First-principles data

Q: What does the Boltzmann equation for a metal (on r2SCAN's electron-phonon coupling, with PBEsol's spin-orbit correction) give for CaAuIn2 (space group Cmcm)?
A: The electron MFP at 300 K (r²SCAN, incl. SOC correction if any) is 13.3 nm, the intrinsic (phonon-limited) resistivity ρ_e-ph at T = 300 K (r²SCAN plus SOC correction, if any) is 17.38 uOhm cm, the line resistivity at 8 nm linewidth and 300 K (square cross-section, r2SCAN with any spin-orbit coupling correction) is 35.4 uOhm cm, the electron mean free time in the Drude model at 300 K is 15.0 fs, the r2SCAN electrical resistivity anisotropy ratio (max/min, including any SOC correction) is 1.45 and the minimum over directions of the phonon-limited resistivity ρ at 300 K (r2SCAN, with SOC correction if any) is 14.46 uOhm cm.